Simulation summary

Gd4Al4O11 (Pm), (100) surface, ending in 2 O over Gd2Al2, from the bulk band edges; HSE06; conduction band minimum below the vacuum level: 1.42 eV
tetragonal Ni4ZnGa3 (P4/mmm, No. 123); r2SCAN; V/N: 11.8 Å^3/atom